According to r²SCAN+rVV10 with HSE06 band edges, F_O in C6H6N4O3Pb in P-1 (Wyckoff position 2i (0.21, 0.11, 0.02)) has a donor level (+/0) above Ev of 2.15 eV and a donor level (+/0) below Ec of 1.44 eV. At the r²SCAN+rVV10 with HSE06 band edges level, Te_Zn in Zn3Te2Se in Cc (Wyckoff site 4a, x = 0.03, y = 0.42, z = 0.02) shows a double donor level (2+/+) above Ev of 0.18 eV, a double donor level (2+/+) below Ec of 2.04 eV, a donor level (+/0) above Ev of 0.76 eV, a donor level (+/0) below Ec of 1.47 eV, an acceptor level (0/-) above Ev of 1.32 eV and an acceptor level (0/-) below Ec of 0.90 eV. According to hybrid DFT (HSE06), Sc_i in B1 scandium nitride (remark: further charges may be stable) has a triple donor level (3+/2+) above Ev of 0.91 eV, a triple donor level (3+/2+) below Ec of 0.01 eV, a double donor level (2+/+) above Ev of 0.92 eV, a double donor level (2+/+) below Ec of 0.00 eV, a donor level (+/0) above Ev of 0.92 eV and a donor level (+/0) below Ec of 0.00 eV. At the PBE0 level, the F_i–F_i center in c-indium oxide (remark: F_i–F_i can rearrange into a lower defect) shows a double acceptor level (-/2-) above Ev of 1.78 eV. At the DFT (r2SCAN) level, C on N's site next to C on Si's site in beta-Si3N4 in P63/m shows a triple donor level (3+/2+) above Ev of -0.69 eV, a double donor level (2+/+) above Ev of -0.30 eV, a donor level (+/0) above Ev of 0.11 eV, an acceptor level (0/-) above Ev of 1.59 eV and a transition level (-/3-) above Ev of 4.06 eV. At the r²SCAN with HSE06 band edges level, V_Ge in Ga2GeSe in I-42d (remark: further charges may be stable) shows a transition level (2+/0) above Ev of 0.18 eV, a transition level (2+/0) below Ec of 1.02 eV, a transition level (0/2-) above Ev of 0.57 eV and a transition level (0/2-) below Ec of 0.63 eV. According to DD-RSH-CAM, Li on Ca's site in parawollastonite (CaSiO3) in P21/c (site 4e at 0.03 0.12 0.25) (remark: further charges may be stable) has an acceptor level (0/-) above Ev of 2.88 eV and an acceptor level (0/-) below Ec of 6.24 eV. According to DD-RSH-CAM, V_F in BaSiF6 (barium hexafluorosilicate) in R-3m has a donor level (+/0) above Ev of 10.05 eV, a donor level (+/0) below Ec of 4.42 eV, an acceptor level (0/-) above Ev of 10.82 eV and an acceptor level (0/-) below Ec of 3.65 eV. According to hybrid DFT (HSE06), C_As in BeCdSn2As4 in I-4 has an acceptor level (0/-) above Ev of 0.02 eV and an acceptor level (0/-) below Ec of 0.81 eV. At the DD-RSH-CAM level, V_N in Sr2TaN3 in Cmc2_1 (site multiplicity 8, Wyckoff letter b, coordinates 0.14, 0.2, 0.53) (remark: further charges may be stable) shows a double donor level (2+/+) above Ev of 0.89 eV, a double donor level (2+/+) below Ec of 2.99 eV, a donor level (+/0) above Ev of 3.26 eV, a donor level (+/0) below Ec of 0.61 eV, an acceptor level (0/-) above Ev of 3.76 eV and an acceptor level (0/-) below Ec of 0.11 eV. According to r²SCAN with HSE06 band edges, V_Mg in clinoenstatite (magnesium metasilicate) in P2_1/c (crystallographic site 4e, x/a = 0.24, y/b = 0.01, z/c = 0.46) has a double acceptor level (-/2-) above Ev of 2.87 eV and a double acceptor level (-/2-) below Ec of 3.85 eV. At the hybrid DFT (HSE06) level, As on Se's site in ZrSe3 in P21/m (site 2e at 0.61 0.25 0.83) shows a donor level (+/0) above Ev of 0.12 eV, a donor level (+/0) below Ec of 0.92 eV, an acceptor level (0/-) above Ev of 0.55 eV and an acceptor level (0/-) below Ec of 0.49 eV. At the hybrid DFT (HSE06) level, As_Ti in TiAs2O7 (titanium pyroarsenate) in C2/c shows a transition level (+/-) above Ev of 3.31 eV and a transition level (+/-) below Ec of 1.27 eV. At the r²SCAN+rVV10 with HSE06 band edges level, Te_Cd in Cd3TeS2 in Fdd2 (site multiplicity 16, Wyckoff letter b, coordinates 0.02, 0.08, 0.51) shows a double donor level (2+/+) above Ev of 0.37 eV, a double donor level (2+/+) below Ec of 1.30 eV, a donor level (+/0) above Ev of 0.88 eV, a donor level (+/0) below Ec of 0.79 eV, an acceptor level (0/-) above Ev of 1.39 eV and an acceptor level (0/-) below Ec of 0.28 eV. According to r²SCAN+rVV10 with HSE06 band edges, Se_i in Cd3Te2Se in Cc has a double donor level (2+/+) above Ev of 0.03 eV, a double donor level (2+/+) below Ec of 1.44 eV, a donor level (+/0) above Ev of 0.29 eV and a donor level (+/0) below Ec of 1.18 eV. At the r²SCAN+rVV10 with HSE06 band edges level, Nd_Sr in antiperovskite Sr3SnO (remark: 4f levels left out) shows a donor level (+/0) above Ev of 0.16 eV and a donor level (+/0) below Ec of 0.00 eV. According to DD-RSH-CAM, Cl on O's site in PdSe2O5 in C2/c (site 8f at 0.13 0.23 0.13) has a donor level (+/0) above Ev of 3.24 eV, a donor level (+/0) below Ec of 1.55 eV, an acceptor level (0/-) above Ev of 3.60 eV and an acceptor level (0/-) below Ec of 1.19 eV. According to r²SCAN+rVV10 with HSE06 band edges, Sc_i in Sc2CF2 in P-3m1 (remark: further charges may be stable) has a triple donor level (3+/2+) above Ev of 1.13 eV, a triple donor level (3+/2+) below Ec of 0.72 eV, a double donor level (2+/+) above Ev of 1.50 eV and a double donor level (2+/+) below Ec of 0.35 eV. At the hybrid DFT (HSE06) level, F on O's site in ZnInGaO4 in R3m (site 3a at 0 0 0.36) (remark: further charges may be stable) shows a donor level (+/0) above Ev of 3.00 eV and a donor level (+/0) below Ec of 0.03 eV. According to r²SCAN with HSE06 band edges, Ge vacancy in SrGeTeO6 in P312 has a double donor level (2+/+) above Ev of 0.20 eV, a double donor level (2+/+) below Ec of 4.93 eV, a donor level (+/0) above Ev of 1.77 eV, a donor level (+/0) below Ec of 3.36 eV, an acceptor level (0/-) above Ev of 2.77 eV and an acceptor level (0/-) below Ec of 2.36 eV. According to DD-RSH-CAM, Ca on Bi's site in Ca2AgBiS4 in Fmm2 (remark: further charges may be stable) has an acceptor level (0/-) above Ev of 0.00 eV and an acceptor level (0/-) below Ec of 1.42 eV. According to r²SCAN+rVV10 with HSE06 band edges, V_Hg in MgHgCd2Se4 in I-42m has a double acceptor level (-/2-) above Ev of 0.97 eV and a double acceptor level (-/2-) below Ec of 0.64 eV. According to r²SCAN with HSE06 band edges, Br_Se in HgRh2Se4 in Fd-3m (remark: further charges may be stable) has a donor level (+/0) above Ev of 0.94 eV and a donor level (+/0) below Ec of 0.01 eV. According to hybrid DFT (HSE06), V_Se in Cd4Se3S in Pmn2_1 (Wyckoff site 2a, x = 0, y = 0.16, z = 0.62) (remark: further charges may be stable) has a transition level (2+/0) above Ev of 1.21 eV and a transition level (2+/0) below Ec of 0.51 eV.